| Formula | Space group | Theory | Distance to the convex hull [meV atom⁻¹] | Cohesive energy (E_coh) [eV/atom] | Crystallographic density D_x [g/cm^3] | Formation energy E_f calculated with spin–orbit coupling (SOC) [eV/atom] |
|---|---|---|---|---|---|---|
| trigonal Pa₃TeI₇ | P3m1 | r2SCAN+rVV10 | 54 | 4.07 | 6.57 | -1.027 |